Simulation summary

r2SCAN+U with independent particles and r2SCAN+U's gap, at long wavelengths predicts that CaYNbVO$_{6}$ in Pc, no. 7 (gap: own, wavelength: 589, thickness: 30) has a long-wave refractive index by independent particles of 2.58 and a long-wave birefringence by independent particles of 0.153.

r2SCAN with independent particles and HSE06's gap, at long wavelengths gives Sn$_{12}$PoS$_{23}$ in R3, no. 146 (gap: HSE06, wavelength: 589, thickness: 500) a long-wave refractive index by independent particles of 2.79 and a long-wave birefringence by independent particles of 0.050.